Simulation summary

When LiPt2Sn (Fm-3m) is calculated with PET-MAD-S 1.6 (machine-learned potential), the volume of the conventional unit cell is 250.0 Å³ and the number of formula units Z is 4.
When MgLa2Y (P4mm) is calculated with SOGGA, the unit cell volume is 121.6 Å³, the number of atoms in the cell is 4 and the volume per atom is 30.40 Å³.
We ran DFT-LDA on Ca6SnBiN2 (Fm-3m) and found that its cell volume (40 atoms) is 884.8 Å³.
When TaP2SbO10 (P4mm) is calculated with MACE-MPA-0 (machine-learned potential), the unit-cell volume (14 atoms) is 216.1 Å³.
When monoclinic Cu2GeS3 (Cc) is calculated with HSE06 hybrid DFT, the cell volume is 447.6 Å³ and the number of formula units Z is 4.
We ran DFT-LDA on Sr2AsI (R-3m) and found that its volume of the unit cell (hexagonal axes) is 397.6 Å³ and its number of atoms in the cell is 12.
When LaNiO3 (Pm-3m) is calculated with MACE-MPA-0 (machine-learned potential), the volume of the conventional unit cell (5 atoms) is 58.42 Å³.
We ran PET-OMat-S (machine-learned potential) on Ca2NiPdO6 (R3) and found that its unit cell volume (hexagonal axes, Z = 3) is 368.0 Å³.
When CuAlBi2P2 (C2) is calculated with DFT (PBEsol), the unit cell volume (Z = 2) is 263.2 Å³.
We ran r2SCAN meta-GGA on K2TeS3 (Cc) and found that its unit cell volume is 757.8 Å³ and its number of atoms in the cell is 24.
When AgAuZnGeTe4 (I-4) is calculated with r2SCAN meta-GGA, the cell volume V is 485.0 Å³ and the number of formula units Z is 2.
We ran r2SCAN meta-GGA on TiMoRu3Ir3 (P4mm) and found that its conventional cell volume is 114.1 Å³, its number of formula units Z is 1 and its volume per atom is 14.27 Å³.
We ran rev-vdW-DF2 on Bi2SeTe2 (R3m) and found that its unit cell volume (hexagonal axes, 15 atoms) is 489.6 Å³.
When CaSc2Mg (P4mm) is calculated with r2SCAN meta-GGA, the unit cell volume is 111.6 Å³ and the number of atoms in the cell is 4.
We ran rev-vdW-DF2 on Ga2SeTe2 (R-3m) and found that its unit-cell volume (hexagonal axes) is 375.6 Å³ and its number of formula units Z is 3.
We ran r2SCAN meta-GGA on LaYFe2CSi2 (Cm) and found that its unit cell volume (14 atoms) is 231.6 Å³.
When LuNiC2 (Amm2) is calculated with optB86b-vdW, the cell volume V is 91.20 Å³ and the number of formula units Z is 2.
When LiBiF6 (R-3) is calculated with HSE06+D3, the cell volume (hexagonal axes) is 316.8 Å³, the number of atoms in the cell is 24 and the volume per atom is 13.20 Å³.
When Nb3In (P4/mmm) is calculated with DFT (PBEsol), the unit-cell volume (4 atoms) is 73.39 Å³ and the volume per atom is 18.35 Å³.
We ran DFT (PBEsol) on BaSrSn2H12 (R-3m) and found that its unit cell volume (hexagonal axes) is 570.5 Å³, its number of formula units Z is 3 and its volume per atom is 11.89 Å³.
When FePt2Ni (C2/m) is calculated with HISS (remark: doubtful: it relaxed to a cell whose proportions differ from the given one's by over 8%), the volume of the conventional unit cell (8 atoms) is 112.8 Å³ and the volume per atom is 14.10 Å³.
When MgAgB (P-3m1) is calculated with r2SCAN meta-GGA, the unit-cell volume (Z = 2) is 83.34 Å³.
We ran DFT (PBE) on BaCaNb2O6 (P4mm) and found that its conventional cell volume is 136.7 Å³ and its number of formula units Z is 1.
When C3H6N8O3 (P21/c) is calculated with r2SCAN+rVV10, the unit cell volume is 707.2 Å³, the number of formula units Z is 4 and the volume per atom is 8.840 Å³.
When NbNiAl (F-43m) is calculated with r2SCAN meta-GGA, the unit-cell volume (Z = 4) is 189.7 Å³ and the volume per atom is 15.81 Å³.
We ran r2SCAN meta-GGA on In2Ga7BN10 (P1) and found that its unit cell volume is 229.8 Å³, its number of atoms in the cell is 20 and its volume per atom is 11.49 Å³.
When TlGaSTe (Fmmm) is calculated with r2SCAN meta-GGA, the cell volume V is 874.2 Å³ and the number of formula units Z is 8.
When La2CCl2 (R-3m) is calculated with r2SCAN+D4, the volume of the conventional unit cell (hexagonal axes, 15 atoms) is 396.4 Å³.
When BaLiSeF (P4/nmm) is calculated with HSE06 hybrid DFT, the cell volume V (Z = 2) is 171.8 Å³ and the volume per atom is 21.48 Å³.
When Pb4Se3Te (P2/c) is calculated with GFN1-xTB (tight binding), the volume of the unit cell is 432.2 Å³ and the number of formula units Z is 2.
We ran vdW-DF-C09 on AgVP2 (R-3m) and found that its unit cell volume (hexagonal axes) is 181.1 Å³ and its number of formula units Z is 3.
When TlKF2 (R-3m) is calculated with PBEsol+D3(BJ), the cell volume (hexagonal axes, Z = 3) is 228.9 Å³.